Computed values

Within r2SCAN+rVV10, MnAcCsTe3 [P2_1/m] is found to have a normalized first moment of the occupied Ac 5f projected density of states about the VBM of -1.99 eV, a number of 5s electrons per tellurium atom in filled states of 1.7, a normalized first moment of the occupied Te 5s projected density of states about the VBM of -9.95 eV, a number of 5p electrons per tellurium atom in filled states of 4.8 and a normalized first moment of the occupied Te 5p projected density of states about the VBM of -1.41 eV.